At the r2SCAN+rVV10 level, orthorhombic Cs3HoSb2 (Ibam) shows an electron effective mass m_n* (density of states) of 0.49 m0, a N_C (300 K) of 8.6e+18 per cm³, a gap to the next-higher conduction band of 0.27 eV, a hole mass of 0.73 m0, a hole DOS effective mass of 1.1 m0 and an effective density of states at the valence band edge at 300 K of 2.9e+19 per cm³.
According to r2SCAN+U, SrLaMnSbO6 (Pc) has an electron effective mass m_n* (density of states) of 0.53 m0, a N_C (300 K) of 9.7e+18 per cm³, a splitting between the lowest CB and the next like-spin CB of 0.95 eV, a hole mass of 4.6 m0, a hole DOS effective mass of 5.2 m0 and an effective density of states at the valence band edge at 300 K of 2.9e+20 per cm³.
According to r2SCAN, tetragonal Rb2PdH4 (P42/mnm) has an electron effective mass m_n* (density of states) of 1.2 m0, a N_C (300 K) of 3.2e+19 per cm³, a gap to the next-higher conduction band of 0.87 eV, a hole mass of 12 m0, a hole DOS effective mass of 26 m0 and an effective density of states at the valence band edge at 300 K of 3.3e+21 per cm³.
At the r2SCAN level, orthorhombic SrHAsO4·H2O (Pbca) shows an electron effective mass m_n* (density of states) of 0.49 m0, a N_C (300 K) of 8.6e+18 per cm³, a gap to the next-higher conduction band of 0.61 eV, a hole mass of 41 m0, a hole DOS effective mass of 25 m0 and an effective density of states at the valence band edge at 300 K of 3.2e+21 per cm³.
At the r2SCAN level, Ag2HgSiS4 (Pmn21) shows an electron effective mass m_n* (density of states) of 0.21 m0, a N_C (300 K) of 2.4e+18 per cm³, a gap to the next-higher conduction band of 0.79 eV, a hole mass of 0.99 m0, a hole DOS effective mass of 1.1 m0 and an effective density of states at the valence band edge at 300 K of 2.9e+19 per cm³.
According to r2SCAN+rVV10, monoclinic K3TlIn2Cl6 (C2/m) has an electron effective mass m_n* (density of states) of 0.50 m0, a N_C (300 K) of 8.9e+18 per cm³, a gap to the next-higher conduction band of 0.23 eV, a hole mass of 12 m0, a hole DOS effective mass of 17 m0 and an effective density of states at the valence band edge at 300 K of 1.7e+21 per cm³.
According to r2SCAN+U, tetragonal Ca3Ni2V3O12 (I-42d) has an electron effective mass m_n* (density of states) of 4.7 m0, a N_C (300 K) of 2.6e+20 per cm³, a splitting between the lowest CB and the next like-spin CB of 0.00 eV, an opposite-spin CB edge relative to the overall CB minimum of 0.11 eV, a hole DOS effective mass of 14 m0 and an effective density of states at the valence band edge at 300 K of 1.4e+21 per cm³.
At the r2SCAN level, monoclinic BaSr3Zr4O12 (Pm) shows an electron effective mass m_n* (density of states) of 0.92 m0, a N_C (300 K) of 2.2e+19 per cm³, a gap to the next-higher conduction band of 0.02 eV, a hole mass of 3.8 m0, a hole DOS effective mass of 7.6 m0 and an effective density of states at the valence band edge at 300 K of 5.2e+20 per cm³.
According to r2SCAN, monoclinic NaLiZn3O4 (Cm) has an electron effective mass m_n* (density of states) of 0.30 m0, a N_C (300 K) of 4.1e+18 per cm³, a gap to the next-higher conduction band of 3.99 eV, a hole mass of 2.7 m0, a hole DOS effective mass of 4.5 m0 and an effective density of states at the valence band edge at 300 K of 2.4e+20 per cm³.
At the r2SCAN+rVV10 level, monoclinic Sr3Si2As4 (C2/c) shows an electron effective mass m_n* (density of states) of 0.63 m0, a N_C (300 K) of 1.3e+19 per cm³, a gap to the next-higher conduction band of 0.89 eV, a hole mass of 0.68 m0, a hole DOS effective mass of 0.93 m0 and an effective density of states at the valence band edge at 300 K of 2.2e+19 per cm³.
At the r2SCAN level, monoclinic CaAl3AmO7 (P21) shows an electron effective mass m_n* (density of states) of 12 m0, a N_C (300 K) of 1.1e+21 per cm³, a splitting between the lowest CB and the next like-spin CB of 0.00 eV, an opposite-spin CB edge relative to the overall CB minimum of 2.23 eV, a hole mass of 44 m0 and a hole DOS effective mass of 15 m0.
At the r2SCAN+U+rVV10 level, monoclinic RbAgCoCl6 (C2) shows an electron effective mass m_n* (density of states) of 15 m0, a N_C (300 K) of 1.5e+21 per cm³, a splitting between the lowest CB and the next like-spin CB of 0.04 eV, a hole mass of 6.5 m0, a hole DOS effective mass of 10 m0 and an effective density of states at the valence band edge at 300 K of 8.1e+20 per cm³.